Computed values

A neutral Y vacancy in LaYAuSi3 (space group Fmmm) (24-atom cell) was studied in DFT-PBEsol, where its density of states within about 0.4 eV of the Fermi energy equals 0.374 states/eV per atom. AuCuHf (space group I4mm) was studied in DFT-r2SCAN, where its mean-field transition temperature TMF equals 94 K, its paramagnetic Curie temperature θp equals 94 K and its total magnon bandwidth W_mag equals 270 meV. BaLaTe4 (space group C2/m) was studied in r2SCAN+rVV10, where its Fermi-level density of states g(EF) in the presence of SOC equals 0.37 per eV per atom. ScNaAt₄ (space group P2/m) was studied in r2SCAN+rVV10 shifted to the HSE06 gap, where its long-wavelength refractive index equals 2.28, its ε_inf equals 5.21, its refractive index n (λ = 589 nm) equals 2.54, its birefringence Δn at long wavelengths equals 0.095, its birefringence (λ = 589 nm) equals 0.289 and its photon energy at which the direct absorption coefficient reaches 1 μm⁻¹ equals 2.15 eV. Within r2SCAN+rVV10, Ca₄Al₆O₁₃(100) (I4̄3m) with a TaN(112̄0) (P6̄2m) overlayer is found to have a minimum interfacial distance of 1.82 angstrom. Within DFT-r2SCAN, ZrCu₂O₄ (space group I4₁/a) is found to have a shear modulus of elasticity of 82 GPa and a Young's modulus of elasticity of 219 GPa. KYbBr3 (space group Cm) was studied in r2SCAN+rVV10, where its atomic volume equals 35.9 Å^3/atom. the Ni₅P₂ (0001) surface (space group P6₃cm) (terminated by 3 Ni over P) was studied in DFT-r2SCAN, where its WF equals 4.38 eV. Bi₄Ti₂Hf₃ (space group C2/m) was studied in DFT-r2SCAN, where its free-carrier plasma frequency equals 1.85 eV, its r.m.s. Fermi speed equals 2.20 ×10⁵ m/s, its ρ·λ equals 34.5 ×10⁻¹⁶ Ω m², its smallest intraband plasma frequency equals 1.38 eV, its maximum plasma frequency equals 2.11 eV and its product of bulk resistivity and mean free path (ρ0λ) along the optimal axis equals 27.5 ×10⁻¹⁶ Ω m². Within r2SCAN with spin–orbit coupling, electron carriers in CoAs₂ (space group Pnnm) (remark: The undoped crystal's own electrons and holes change the coefficient by 10 μV/K or more up to 10²¹ per cm³ at 300 K, up to 10²¹ at 600 K and up to 10²¹ at 900 K, and the second set's often at heavier doping and lower temperature too. Those values hang on the overlap, and on giving electrons and holes the same relaxation time. r2SCAN can close a real gap. HSE06 gives these bands no gap) is found to have a Seebeck coefficient at 600 K and a carrier concentration of 1e+18 cm⁻³ of -15 μV K⁻¹, a Seebeck coefficient at 600 K and a carrier concentration of 1e+19 cm⁻³ of -15 μV K⁻¹, a Seebeck coefficient at 600 K and a carrier concentration of 1e+20 cm⁻³ of -15 μV K⁻¹ and a Seebeck coefficient at 600 K and a carrier concentration of 1e+21 cm⁻³ of -14 μV K⁻¹. Within r2SCAN+rVV10 shifted to the HSE06 gap, KLi2SbI6 (space group R-3) is found to have a photon energy at which the direct absorption coefficient reaches 1 μm⁻¹ of 3.37 eV, a computed absorption onset relative to the band gap of 0.07 eV, a photon energy at which the direct absorption coefficient reaches 10 μm⁻¹ of 3.37 eV, an absorption coefficient at 589 nm from direct transitions of 0.00 per μm and an ideal solar cell efficiency η (thickness L = 0.5 μm, direct absorption) of 1.9 %. Within DFT-r2SCAN, PtYCa₂ (space group Amm2) is found to have an EFG Vzz (Y) of 10.6 ×10²¹ V/m² and a quadrupole asymmetry parameter for yttrium of 0.08.